RhF3 (R-3c, No. 167), Fe_Rh, under the most favorable growth conditions for the defect
functional: r²SCAN with HSE06 band edges
formation energy in the 0 charge state with the Fermi level at the valence band maximum: 0.21 eV
formation energy in the -1 charge state with the Fermi level at the valence band maximum: 3.36 eV

MnSb2O6 (P-31m, No. 162)
functional: r²SCAN+U
phonon cut-off frequency ν_max: 690 cm^-1
highest long-wavelength LO phonon frequency ωLO: 688 cm^-1
centroid of the phonon DOS: 386 cm^-1
Debye temperature θD from the average phonon frequency: 741 K
max. phononic bandgap width: 68 cm^-1
energy of zero-point lattice vibrations: 71.8 meV atom⁻¹

LaPt2CuGa2 (Cmmm, No. 65)
functional: r2SCAN meta-GGA
average Bader volume of La: 21.1 Å³
average Bader volume of Pt: 22.4 Å³
average Bader volume of Cu: 13.7 Å³
average Bader volume of Ga: 13.4 Å³

Na3ReBr8 (C222, No. 21)
functional: r²SCAN+rVV10
minimum Re–Br interatomic distance: 2.50 Å
minimum Na–Br interatomic distance: 2.79 Å

InPo (R3m, No. 160)
functional: r²SCAN+rVV10
real part of the dielectric function at 633 nm: 17
imaginary part of the dielectric function at 633 nm: 3.7

Cs2Cu3SnF12 (R-3m, No. 166)
functional: r²SCAN shifted to the HSE06 gap
ordinary refractive index at 589 nm: 1.50
refractive index nc at 589 nm: 1.44

LaPt3Ge2 (P6_3/mmc, No. 194)
functional: r2SCAN meta-GGA
principal component of the electric field gradient at the lanthanum site: -3.35 ×10²¹ V/m²
asymmetry parameter of the electric field gradient at La: 0.00
absolute value of eQV_zz/h at the lanthanum nucleus: 16.7 MHz
highest nuclear quadrupole resonance frequency of lanthanum: 3.57 MHz
principal component of the electric field gradient at the germanium site: 4.62 ×10²¹ V/m²
asymmetry parameter of the electric field gradient at Ge: 0.00

YSiTe3 (P-31m, No. 162)
functional: r²SCAN+rVV10
Si–Si nearest-neighbor distance: 2.31 Å
minimum Si–Te interatomic distance: 2.52 Å
minimum Y–Te interatomic distance: 3.10 Å